Computed values

PdCo₃Te₈ (C2/m, No. 12) by r2SCAN+rVV10 → shear modulus 21.6 GPa, Young's modulus (Y) 57.0 GPa, Poisson's ratio 0.32, density ρ 7.81 g/cc, bulk modulus B 44.3 GPa, Ranganathan–Ostoja-Starzewski anisotropy index 2.3
NbBiK₂O₆ (R3, No. 146) by DFT (r2SCAN) → shear modulus 29 GPa, Young's modulus (Y) 77 GPa
BiAg₅Sc₆ (Immm, No. 71) by DFT (r2SCAN) → shear modulus 28.3 GPa, Young's modulus (Y) 76.1 GPa, Poisson's ratio 0.35, density ρ 6.78 g/cc, bulk modulus B 82.8 GPa, Ranganathan–Ostoja-Starzewski anisotropy index 1.5
PdNiTe (Pnma, No. 62) by DFT (r2SCAN) → shear modulus 40.8 GPa, Young's modulus (Y) 111 GPa, Poisson's ratio 0.36, density ρ 9.75 g/cc, bulk modulus B 129 GPa, Ranganathan–Ostoja-Starzewski anisotropy index 0.29
V₃CP (Pnma, No. 62) by DFT (r2SCAN) → shear modulus 112.8 GPa, Young's modulus (Y) 292 GPa
NaMn4FeW2O12 (P1) by r2SCAN+U → shear modulus 54 GPa, Young's modulus (Y) 144 GPa
Zn₂Rh₂SrB (P4/mmm, No. 123) by DFT (r2SCAN) → shear modulus 68.0 GPa, Young's modulus (Y) 169 GPa, Poisson's ratio 0.24, density ρ 7.27 g/cc, bulk modulus B 105 GPa, Ranganathan–Ostoja-Starzewski anisotropy index 0.57
RuFeLa₂Si₄ (Amm2, No. 38) by DFT (r2SCAN) → shear modulus 69.1 GPa, Young's modulus (Y) 171 GPa, Poisson's ratio 0.24, density ρ 6.04 g/cc, bulk modulus B 109 GPa, Ranganathan–Ostoja-Starzewski anisotropy index 0.18
CuAs2Te (C2/m) by DFT (r2SCAN) → shear modulus 35.0 GPa, Young's modulus (Y) 89.3 GPa, Poisson's ratio 0.27, density ρ 6.83 g/cc, bulk modulus B 62.7 GPa, Ranganathan–Ostoja-Starzewski anisotropy index 1.1
anti-Ruddlesden-Popper Bi₂Ba₄O by DFT (r2SCAN) → shear modulus 21 GPa, Young's modulus (Y) 54 GPa
Pt2TiSi (Cmcm) by DFT (r2SCAN) → shear modulus 75.7 GPa, Young's modulus (Y) 204 GPa, Poisson's ratio 0.35, density ρ 12.9 g/cc, bulk modulus B 219 GPa, Ranganathan–Ostoja-Starzewski anisotropy index 0.35
AlZnSrLiO₄ (I-4, No. 82) by DFT (r2SCAN) → shear modulus 51 GPa, Young's modulus (Y) 131 GPa
V₆Ge₂B (P-62m, No. 189) by DFT (r2SCAN) → shear modulus 110 GPa, Young's modulus (Y) 272 GPa, Poisson's ratio 0.24, density ρ 6.68 g/cc, bulk modulus B 170 GPa, Ranganathan–Ostoja-Starzewski anisotropy index 0.03
CoTaB (Pmmn, No. 59) by DFT (r2SCAN) → shear modulus 182 GPa, Young's modulus (Y) 449 GPa, Poisson's ratio 0.24, density ρ 12.8 g/cc, bulk modulus B 284 GPa, Ranganathan–Ostoja-Starzewski anisotropy index 0.30
LaNiAuSi2 (I-4m2) by DFT (r2SCAN) → shear modulus 61.9 GPa, Young's modulus (Y) 159 GPa, Poisson's ratio 0.29, density ρ 8.36 g/cc, bulk modulus B 124 GPa, Ranganathan–Ostoja-Starzewski anisotropy index 0.21
Sn₄Zn₃AgSr₂ (P-4m2, No. 115) by DFT (r2SCAN) → shear modulus 18.8 GPa, Young's modulus (Y) 50.4 GPa, Poisson's ratio 0.34, density ρ 6.44 g/cc, bulk modulus B 53.9 GPa
RuCa₂Ge₂ (C2/m, No. 12) by DFT (r2SCAN) → shear modulus 41 GPa, Young's modulus (Y) 101 GPa
VY₂O₅ (C2/c, No. 15) by r2SCAN+U → shear modulus 50 GPa, Young's modulus (Y) 127 GPa
Ag₄BaTe₃ (P4/mmm, No. 123) by r2SCAN+rVV10 → shear modulus 13.5 GPa, Young's modulus (Y) 37.0 GPa, Poisson's ratio 0.37, density ρ 7.28 g/cc, bulk modulus B 48.9 GPa, Ranganathan–Ostoja-Starzewski anisotropy index 0.55
ZnTi₂N (Cmcm, No. 63) by DFT (r2SCAN) → shear modulus 111 GPa, Young's modulus (Y) 272 GPa, Poisson's ratio 0.22, density ρ 5.78 g/cc, bulk modulus B 163 GPa, Ranganathan–Ostoja-Starzewski anisotropy index 0.15
Al₃ZnAg₂ (P6₃/mmc, No. 194) by DFT (r2SCAN) → shear modulus 25.4 GPa, Young's modulus (Y) 70.1 GPa, Poisson's ratio 0.38, density ρ 6.22 g/cc, bulk modulus B 95.9 GPa, Ranganathan–Ostoja-Starzewski anisotropy index 1.1
In₂ZnCa₂ (C2/m, No. 12) by DFT (r2SCAN) → shear modulus 24.3 GPa, Young's modulus (Y) 61.3 GPa, Poisson's ratio 0.26, density ρ 4.67 g/cc, bulk modulus B 42.6 GPa, Ranganathan–Ostoja-Starzewski anisotropy index 0.23
Fe₇V₆ (R-3m, No. 166) by DFT (r2SCAN) → shear modulus 88.9 GPa, Young's modulus (Y) 224 GPa, Poisson's ratio 0.26, density ρ 7.22 g/cc, bulk modulus B 156 GPa, Ranganathan–Ostoja-Starzewski anisotropy index 0.49
BaCu3Ti4O12 (Im-3) by DFT (r2SCAN) → shear modulus 119 GPa, Young's modulus (Y) 303 GPa, Poisson's ratio 0.27, density ρ 5.64 g/cc, bulk modulus B 220 GPa, Ranganathan–Ostoja-Starzewski anisotropy index 0.07
InRh₂Mg₂ (Immm, No. 71) by DFT (r2SCAN) → shear modulus 34.9 GPa, Young's modulus (Y) 93.8 GPa, Poisson's ratio 0.35, density ρ 6.90 g/cc, bulk modulus B 91.9 GPa, Ranganathan–Ostoja-Starzewski anisotropy index 2.1
VSc₂O₅ (C2, No. 5) by r2SCAN+U → shear modulus 78.5 GPa, Young's modulus (Y) 206 GPa, Poisson's ratio 0.31, density ρ 4.16 g/cc, bulk modulus B 183 GPa, Ranganathan–Ostoja-Starzewski anisotropy index 0.42
Ni₂Co₃Fe₅ (R-3m, No. 166) by DFT (r2SCAN) → shear modulus 64 GPa, Young's modulus (Y) 172 GPa
GaRh₁₂B₆ (Im-3, No. 204) by DFT (r2SCAN) → shear modulus 72.3 GPa, Young's modulus (Y) 197 GPa, Poisson's ratio 0.36, density ρ 10.4 g/cc, bulk modulus B 235 GPa, Ranganathan–Ostoja-Starzewski anisotropy index 0.06
ErB₂C₂ (P4/mbm, No. 127) by DFT (r2SCAN) → shear modulus 135 GPa, Young's modulus (Y) 327 GPa, Poisson's ratio 0.22, density ρ 7.14 g/cc, bulk modulus B 168 GPa, Ranganathan–Ostoja-Starzewski anisotropy index 0.99
In₂Sc₂La (P4/mbm, No. 127) by DFT (r2SCAN) → shear modulus 38.4 GPa, Young's modulus (Y) 95.4 GPa, Poisson's ratio 0.24, density ρ 6.00 g/cc, bulk modulus B 61.9 GPa, Ranganathan–Ostoja-Starzewski anisotropy index 0.17
Ta5Se2 (I4/mmm) by r2SCAN+rVV10 → shear modulus 46.8 GPa, Young's modulus (Y) 120 GPa, Poisson's ratio 0.28, density ρ 13.4 g/cc, bulk modulus B 72.4 GPa, Ranganathan–Ostoja-Starzewski anisotropy index 2.1
AlSrH₅ (Pbcm, No. 57) by DFT (r2SCAN) → shear modulus 26.0 GPa, Young's modulus (Y) 65.3 GPa, Poisson's ratio 0.26, density ρ 2.74 g/cc, bulk modulus B 44.4 GPa, Ranganathan–Ostoja-Starzewski anisotropy index 1.3